DFT results

Formula  Symmetry  Functional  Real permittivity ε′ at 633 nm  Imaginary permittivity ε″ at 633 nm
tetragonal CoPdTiZn  P4mm, No. 99  r2SCAN  6.5  25